DFT results

* CaY3Se4 (I4/mmm): DFT-r2SCAN worst-axis ρ0λ 35.4 ×10⁻¹⁶ Ω m²
* InAgHfMg (P4mm, no. 99): DFT-r2SCAN worst-axis ρ0λ 14.3 ×10⁻¹⁶ Ω m²
* Mn2YbGe2 (I4/mmm, no. 139): DFT-r2SCAN worst-axis ρ0λ 42.7 ×10⁻¹⁶ Ω m²
* AlZn2Pt8 (C2/m, no. 12): DFT-r2SCAN worst-axis ρ0λ 19.1 ×10⁻¹⁶ Ω m²
* Pd6LaGe4 (P-6m2, no. 187): DFT-r2SCAN worst-axis ρ0λ 22.6 ×10⁻¹⁶ Ω m²
* Co4Ni3Pt (Pmma): DFT-r2SCAN worst-axis ρ0λ 11.5 ×10⁻¹⁶ Ω m², spin polarization of the current 58 %
* Ni3MnZr2 (P63/mmc, no. 194): DFT-r2SCAN worst-axis ρ0λ 23.1 ×10⁻¹⁶ Ω m²
* PdRh4Nb5 (P4/mmm, no. 123): DFT-r2SCAN worst-axis ρ0λ 9.91 ×10⁻¹⁶ Ω m²
* CoLa2Si (P21/m, no. 11): DFT-r2SCAN worst-axis ρ0λ 85.6 ×10⁻¹⁶ Ω m²
* Ga8PdSc2 (P4/mmm, no. 123): DFT-r2SCAN worst-axis ρ0λ 23.0 ×10⁻¹⁶ Ω m²
* Bi5Y (Cmmm, no. 65): r2SCAN+rVV10 worst-axis ρ0λ 23.4 ×10⁻¹⁶ Ω m²
* Ir19La5P12 (P-62m, no. 189): DFT-r2SCAN worst-axis ρ0λ 141 ×10⁻¹⁶ Ω m²
* LaY3Te4 (Cmmm): r2SCAN+rVV10 worst-axis ρ0λ 14.0 ×10⁻¹⁶ Ω m²
* Cu2NiCa3 (Pnma, no. 62): DFT-r2SCAN worst-axis ρ0λ 34.5 ×10⁻¹⁶ Ω m²
* MnMoP (P-62m, no. 189): DFT-r2SCAN worst-axis ρ0λ 34.1 ×10⁻¹⁶ Ω m²
* Ga3AgY2 (P63/mmc, no. 194): DFT-r2SCAN worst-axis ρ0λ 39.7 ×10⁻¹⁶ Ω m²